Calculated properties

Task: estimate the GGA-PBE result for HfZr$_{3}$N$_{4}$ (space group #12).
Answer: volume of the conventional unit cell 192.3 Å³ and number of atoms in the cell 16

Task: estimate the SevenNet-0 (machine-learned potential) result for Mg$_{2}$SSe (space group #160).
Answer: cell volume (hexagonal axes) 300.3 Å³ and number of formula units Z 3

Q: What does r2SCAN meta-GGA give for NaLiSO$_{4}$ (space group #19)?
A: The unit-cell volume (28 atoms) is 332.1 Å³.

Q: What does r2SCAN meta-GGA give for HfCrZn4 (space group F-43m)?
A: The volume of the unit cell is 357.4 Å³ and the number of atoms in the cell is 24.

Task: estimate the r2SCAN meta-GGA result for CaCu$_{2}$Zn$_{2}$ (space group #139).
Answer: conventional cell volume 346.8 Å³ and number of atoms in the cell 20

Q: What does r²SCAN+rVV10 give for (H$_{3}$O)$_{4}$K$_{3}$Na(SO$_{4}$)$_{4}$ (space group #7)?
A: The unit-cell volume (80 atoms) is 903.2 Å³ and the volume per atom is 11.29 Å³.

Task: estimate the MACE-MPA-0 (machine-learned potential) result for Cu$_{4}$MnSi$_{2}$S$_{7}$ (space group #5).
Answer: cell volume 510.7 Å³ and number of formula units Z 2

Task: estimate the r2SCAN meta-GGA result for YCuAl$_{2}$ (space group #63).
Answer: cell volume (Z = 4) 289.4 Å³

Q: What does GGA-PBE give for Na$_{3}$H$_{6}$NbO$_{7}$ (space group #146)?
A: The unit cell volume (hexagonal axes, Z = 3) is 525.7 Å³ and the volume per atom is 10.31 Å³.

Task: estimate the GGA-PBEsol result for Ga$_{2}$Al$_{2}$Sb$_{3}$P$_{7}$ (space group #44).
Answer: cell volume 643.4 Å³ and number of atoms in the cell 28

Q: What does r²SCAN+rVV10 give for HgNb$_{2}$S$_{4}$ (space group #166)?
A: The unit cell volume (hexagonal axes) is 428.8 Å³, the number of atoms in the cell is 21 and the volume per atom is 20.42 Å³.

Q: What does r²SCAN+rVV10 give for MgTe$_{2}$O$_{5}$ (space group #60)?
A: The cell volume V is 458.6 Å³, the number of formula units Z is 4 and the volume per atom is 14.33 Å³.

Task: estimate the HISS result for SnCGeSi$_{5}$ (space group #25).
Answer: cell volume V (Z = 1) 150.3 Å³ and volume per atom 18.79 Å³

Q: What does r2SCAN meta-GGA give for HfTiMn$_{4}$ (space group #160)?
A: The unit cell volume (hexagonal axes) is 267.8 Å³ and the number of atoms in the cell is 18.

Q: What does r2SCAN meta-GGA give for Na2PtH3 (space group Immm)?
A: The unit cell volume (12 atoms) is 151.3 Å³.

Q: What does r²SCAN+rVV10 give for C$_{16}$H$_{4}$F$_{8}$S$_{4}$ (space group #14)?
A: The volume of the conventional unit cell is 781.4 Å³, the number of formula units Z is 2 and the volume per atom is 12.21 Å³.

Q: What does MACE-MPA-0 (machine-learned potential) give for TaRu$_{3}$ (space group #139)?
A: The cell volume (8 atoms) is 118.4 Å³.

Q: What does r2SCAN meta-GGA give for RbIr$_{4}$GaAl$_{2}$Si (space group #129)?
A: The unit cell volume (Z = 2) is 350.1 Å³.

Task: estimate the rev-vdW-DF2 result for W$_{3}$MoTe$_{8}$ (space group #187).
Answer: conventional cell volume (12 atoms) 307.8 Å³ and volume per atom 25.65 Å³

Task: estimate the r2SCAN meta-GGA result for CaCu$_{2}$GaSi (space group #44).
Answer: volume of the conventional unit cell 168.1 Å³, number of atoms in the cell 10 and volume per atom 16.81 Å³

Task: estimate the r2SCAN meta-GGA result for HfWTi$_{3}$C$_{5}$ (space group #160).
Answer: unit cell volume (hexagonal axes) 319.5 Å³ and number of atoms in the cell 30

Q: What does r²SCAN+rVV10 give for zinc-blende GaBi (space group #216)?
A: The volume of the unit cell (8 atoms) is 254.4 Å³.

Task: estimate the GGA-PBE result for W$_{3}$TaMo$_{2}$B$_{2}$P$_{2}$ (space group #6).
Answer: unit cell volume 132.7 Å³ and number of formula units Z 1

Task: estimate the r2SCAN meta-GGA result for VFeNi$_{6}$ (space group #123).
Answer: cell volume V 86.80 Å³ and number of formula units Z 1